Within a learned potential, at 300 K with vibrations, on a structure that the potential relaxed and DFT didn't, CCa2P6Tm6 [Fm-3m] is found to have a MLIP atomic volume at 300 K with phonon contributions of 23.24 Å³ per atom.